Calculated properties

At the hybrid DFT (HSE06) level, TlMgCuS2 (space group P2/c) (under 1.5 GPa) (remark: without LO-TO splitting) shows a highest zone-center phonon frequency of 400 cm-1.
At the DFT (PBEsol) level, Zr3Co (space group Cmcm) (remark: without LO-TO splitting) shows a highest zone-center phonon frequency of 220 cm-1.
At the r2SCAN+rVV10 level, BaIBr (space group Pnma) (remark: without LO-TO splitting) shows a highest zone-center phonon frequency of 127 cm-1.
According to PET-OMAD-S (machine-learned potential), Zn3SnS4 (space group P4/mmm) (remark: without LO-TO splitting) has a highest zone-center phonon frequency of 299 cm-1.
According to SevenNet-0 (machine-learned potential), Al5P3BiSb (space group R3m) (remark: without LO-TO splitting) has a highest zone-center phonon frequency of 418 cm-1.
At the r2SCAN+rVV10 level, As8Te9 (space group R-3m) (remark: without LO-TO splitting) shows a highest zone-center phonon frequency of 226 cm-1.
At the r2SCAN+D3(BJ) level, WSeTe (space group C2/m) (remark: without LO-TO splitting) shows a highest zone-center phonon frequency of 297 cm-1.
At the DFT (r2SCAN) level, RbCu2VS4 (space group Ama2) (+2.25% [100]/[010] shear strain) (remark: without LO-TO splitting) shows a highest zone-center phonon frequency of 484 cm-1.
According to MACE-MPA-0 (machine-learned potential), Y3Ni2CuAl3 (space group P-62m) (remark: without LO-TO splitting) has a highest zone-center phonon frequency of 260 cm-1.
At the rVV10 level, BaAsTe2F (space group C2/m) (remark: without LO-TO splitting) shows a highest zone-center phonon frequency of 267 cm-1.
At the hybrid DFT (HSE06) level, NaGeO6I (space group P312) (-2% biaxial strain in the (0001) plane) (remark: without LO-TO splitting) shows a highest zone-center phonon frequency of 757 cm-1.
At the DFT (PBEsol) level, HfCuSn (space group P6_3mc) (+2% strain applied along the [1-100] axis) (remark: without LO-TO splitting) shows a highest zone-center phonon frequency of 212 cm-1.
At the r2SCAN+rVV10 level, Rb2AgIrCl6 (space group Fm-3m) (remark: has imaginary modes; without LO-TO splitting) shows a highest zone-center phonon frequency of 345 cm-1.
According to PBEsol+U, LaBiRu2O7 (space group Imma) (remark: has imaginary modes; without LO-TO splitting) has a highest zone-center phonon frequency of 670 cm-1.
At the DFT (r2SCAN) level, ordered TiSi0.5Sn0.5 (space group I-4m2) (remark: without LO-TO splitting) shows a highest zone-center phonon frequency of 302 cm-1.
According to r2SCAN+U, Y2W2O7 (space group C2/m) (remark: without LO-TO splitting) has a highest zone-center phonon frequency of 788 cm-1.
At the DFT (PBEsol) level, Na2Pd3O4 (space group Immm) (+2% strain applied along the [001] axis) (remark: without LO-TO splitting) shows a highest zone-center phonon frequency of 566 cm-1.
According to EAM (force field), Zr4W (space group I4/m) (remark: without LO-TO splitting) has a highest zone-center phonon frequency of 207 cm-1.
According to r2SCAN+U, Ba4Mn3ZrO12 (space group R-3m) (remark: without LO-TO splitting) has a highest zone-center phonon frequency of 791 cm-1.
According to PET-OMat-S (machine-learned potential), PdNi (space group Pm-3m) (remark: without LO-TO splitting) has a highest zone-center phonon frequency of 209 cm-1.
At the DFT (r2SCAN) level, Al4AsTe3 (space group I4/mmm) (remark: without LO-TO splitting) shows a highest zone-center phonon frequency of 221 cm-1.
At the DFT (PBEsol) level, La5Zn4Al (space group P4/mmm) (remark: without LO-TO splitting) shows a highest zone-center phonon frequency of 202 cm-1.
At the EAM (force field) level, WMo8 (space group I4/mmm) ((100) in-plane biaxial strain of +3.6%) (remark: without LO-TO splitting) shows a highest zone-center phonon frequency of 233 cm-1.
According to hybrid DFT (HSE06), Ti2CuGe (space group P4/mmm) (+1% (001) biaxial strain, out-of-plane dimension fixed) (remark: doubtful: differences from other cells or methods may come from unequal k-meshes, smearings or other settings; without LO-TO splitting) has a highest zone-center phonon frequency of 324 cm-1.